Computed values

r²SCAN run on orthorhombic CrTi2 [Cmcm] finished: volume of the conventional unit cell (Z = 4) = 180.7 Å³
GGA-PBE run on tetragonal TiRuSrBaO6 [P4/nmm] finished: volume of the conventional unit cell = 252.7 Å³, number of atoms in the cell = 20